{"compound": "Zn_Al or Zn_Ga at the AlAs/GaAs(001) interface", "system": "1.56 x 10^14 cm^-2", "method": "HSE", "energy relative to the main interface site (in place of Ga, in the interior of GaAs) [eV]": -0.04, "energy relative to the main interface site (in place of Ga, in the fourth atomic layer of GaAs) [eV]": 0.00, "energy relative to the main interface site (in place of Ga, in the second atomic layer of GaAs) [eV]": 0.04, "energy relative to the main interface site (in place of Al, in the interior of AlAs) [eV]": 0.22}
{"compound": "O in place of As at the interface of In0.25Ga0.75As on GaAs(001)", "system": "1.56×10¹⁴ per cm²", "method": "r²SCAN", "energy relative to the main interface site (in place of As, in the interior of GaAs) [eV]": 0.32, "energy relative to the main interface site (in place of As, in the eighth atomic layer of GaAs) [eV]": 0.32, "energy relative to the main interface site (in place of As, in the fourth atomic layer of GaAs) [eV]": 0.29, "energy relative to the main interface site (in place of As, in the second atomic layer of GaAs) [eV]": 0.26, "energy relative to the main interface site (in place of As, in the first atomic layer of In0.25Ga0.75As) [eV]": 0.00, "energy relative to the main interface site (in place of As, in the interior of In0.25Ga0.75As) [eV]": -0.05}
{"compound": "Ge substituting for Si at the NiSi(212)/Si(001) interface", "system": "1.69 x 10^14 cm^-2", "method": "r²SCAN", "remark": "the contact is strongly strained; an idealized interface; this method failed its lab check", "energy relative to the main interface site (in place of Si, in the interior of Si) [eV]": 0.05, "energy relative to the main interface site (in place of Si, in the seventh atomic layer of Si) [eV]": 0.04, "energy relative to the main interface site (in place of Si, in the third atomic layer of Si) [eV]": 0.00, "energy relative to the main interface site (in place of Si, in the second atomic layer of Si) [eV]": 0.01, "energy relative to the main interface site (in place of Si, in the first atomic layer of Si) [eV]": 0.06, "energy relative to the main interface site (in place of Si, in the interior of NiSi) [eV]": 0.46}
{"compound": "W in place of Ni at the interface of NiGe(101) on Ge(111)", "system": "1.79×10¹⁴ per cm²", "method": "r²SCAN", "remark": "an idealized interface; this method failed its lab check", "energy relative to the main interface site (in place of Ge, in the interior of Ge) [eV]": 2.70, "energy relative to the main interface site (in place of Ni, in the second atomic layer of NiGe) [eV]": 0.00, "energy relative to the main interface site (in place of Ni, in the interior of NiGe) [eV]": 0.61}